1. B2 NiTi [Pm-3m]: LDA volume of the unit cell 25.27 Å³, number of formula units Z 1, volume per atom 12.64 Å³
2. RuWO5 [Pmma]: r2SCAN+rVV10 cell volume V 180.0 Å³, number of formula units Z 2, volume per atom 12.86 Å³
3. Ca2Zn3La [P4/mmm]: LDA unit cell volume (6 atoms) 140.1 Å³
4. Ag2ZnGeTe4 [I-42m]: PET-OMat-S (machine-learned potential) cell volume 505.7 Å³, number of formula units Z 2
5. LiCo(CO3)2 [R-3]: r2SCAN unit cell volume (hexagonal axes, Z = 3) 255.3 Å³
6. TaNbC2 [Cm]: PET-OMAD-S (machine-learned potential) cell volume 263.8 Å³, number of formula units Z 6
7. PbBi2O4 [P2]: optB86b-vdW conventional cell volume 1022 Å³, number of atoms in the cell 56, volume per atom 18.25 Å³
8. berndtite (SnS2) [P-3m1]: r2SCAN+rVV10 unit cell volume (Z = 1) 69.24 Å³